compound; space group; method; result
Sr2CdPd4Sb3; P-4m2; DFT-r2SCAN; unit cell volume (Z = 1) 231.3 Å³
Ba3InO; Pm-3m; DFT-r2SCAN; volume of the conventional unit cell (Z = 1) 167.5 Å³
GaAl3InBP6; Cm; DFT-PBEsol; volume of the conventional unit cell (Z = 2) 468.2 Å³
W3Ge2; I4/mmm; DFT-r2SCAN; "unit cell volume (Z = 2) 153.9 Å³; volume per atom 15.39 Å³"
SnS2; Fd-3m; MACE-MPA-0 (machine-learned potential); "unit cell volume (48 atoms) 1145 Å³; volume per atom 23.85 Å³"
TiIr5; Cmmm; DFT-PBEsol; "unit cell volume (Z = 2) 169.1 Å³; volume per atom 14.09 Å³"
Li2In2SiSe6; Cc; BEEF-vdW; "volume of the conventional unit cell 1178 Å³; number of formula units Z 4"
ZrAu2Al; P63/mmc; MACE-MPA-0 (machine-learned potential); unit cell volume (Z = 2) 149.3 Å³
Sc5Si3; P63/mcm; DFT-HSE06; "unit cell volume 312.6 Å³; number of atoms in the cell 16; volume per atom 19.54 Å³"
Cs3PSe2S; Cm; DFT-HSE06; "unit-cell volume (Z = 2) 539.2 Å³; volume per atom 38.52 Å³"
Na2Li2TiO4; C2/m; PET-OMat-S (machine-learned potential); "unit cell volume 202.2 Å³; number of formula units Z 2"
Cd3HgSe4; P-43m; OFR2; "cell volume V 227.4 Å³; number of atoms in the cell 8"
CuFeCr4Se8; F-43m; DFT-r2SCAN; "cell volume 1140 Å³; number of atoms in the cell 56"
stannite CuZn2GaSe4; -; DFT-HSE06; unit-cell volume (16 atoms) 362.6 Å³
Co3Ni3Sn2; Pm; MACE-MPA-0 (machine-learned potential); "cell volume V (8 atoms) 104.0 Å³; volume per atom 13.00 Å³"
CdZnAl2In2O8; Cm; DFT-r2SCAN; "volume of the conventional unit cell 326.7 Å³; number of formula units Z 2"